Calculations on BiNbO$_4$ (bismuth niobate) in #36 with r2SCAN meta-GGA (remark: has imaginary modes) yield an electronic permittivity of 5.90, a refractive index of 2.43, a birefringence of 0.153, a reflectance below the gap of 0.174, an electronic polarisability of 12.4 Å³ per formula unit and a highest polar longitudinal frequency of 939 cm-1.
Calculations on C1 Ca1 Cs1 F1 O3 in #189 with r2SCAN meta-GGA yield an electronic permittivity of 2.50, an ionic permittivity of 4.07, a refractive index of 1.58, a birefringence of 0.104, a reflectance below the gap of 0.050 and an electronic polarisability of 8.98 Å³ per formula unit.